Calculated properties

DFT-r2SCAN run on cubic HfRhPdCu in F-43m, no. 216 finished: R(450 nm) = 48 %, R(550 nm) = 48 %, R(633 nm) = 53 %, R(650 nm) = 55 %
DFT-r2SCAN run on tetragonal Ni7AlSb2As2 in I4/mmm, no. 139 finished: R(450 nm) = 59 %, R(550 nm) = 63 %, R(633 nm) = 65 %, R(650 nm) = 66 %
DFT-r2SCAN run on Th2Zn17-type Sm2Zn17 finished: R(450 nm) = 66 %, R(550 nm) = 58 %, R(633 nm) = 59 %, R(650 nm) = 59 %
DFT-r2SCAN run on monoclinic Sc2RuGe2 in C2/m, no. 12 finished: R(450 nm) = 47 %, R(550 nm) = 46 %, R(633 nm) = 47 %, R(650 nm) = 47 %
DFT-r2SCAN run on cubic GdAg2In in Fm-3m, no. 225 finished: R(450 nm) = 43 %, R(550 nm) = 46 %, R(633 nm) = 52 %, R(650 nm) = 57 %
DFT-r2SCAN run on orthorhombic Mg2AgAu5 in Pbam, no. 55 finished: R(450 nm) = 57 %, R(550 nm) = 67 %, R(633 nm) = 78 %, R(650 nm) = 80 %
DFT-r2SCAN run on monoclinic YMg11Pd in C2/m, no. 12 finished: R(450 nm) = 74 %, R(550 nm) = 71 %, R(633 nm) = 69 %, R(650 nm) = 70 %
DFT-r2SCAN run on rhombohedral W2Cr3Si in R-3m, no. 166 finished: R(450 nm) = 54 %, R(550 nm) = 56 %, R(633 nm) = 57 %, R(650 nm) = 57 %